{"formula": "tetragonal Ge1 Pt2 Si1 Y1", "sg": "P4/nmm, No. 129", "xc": "r²SCAN", "CIE L*": 76, "redness (a*)": 3, "colour coordinate b*": 12, "chroma C*": 12}
{"formula": "orthorhombic Rh6 Sc5 Ti1", "sg": "Cmmm, No. 65", "xc": "r²SCAN", "⟨V_Bader⟩(Sc) [Å^3]": 10.0, "⟨V_Bader⟩(Ti) [Å^3]": 10.0, "⟨V_Bader⟩(Rh) [Å^3]": 22.5}
{"formula": "manganoquadratite (AgMnAsS3)", "xc": "r²SCAN", "Pugh ratio (K/G)": 2.81, "speed of sound (longitudinal) [km s⁻¹]": 3.92, "speed of sound (transverse waves) [km s⁻¹]": 1.93, "average sound speed v_avg [km s⁻¹]": 2.16, "T_Debye [K]": 238, "minimum lattice thermal conductivity κ_min [W m-1 K-1]": 0.59}
{"formula": "monoclinic ordered CuAlSe1.5S0.5", "sg": "C2, No. 5", "xc": "GW (G0W0 from r²SCAN)", "QP renormalization factor Z_VBM": 0.72, "quasiparticle residue at the bottom of the conduction band": 0.80}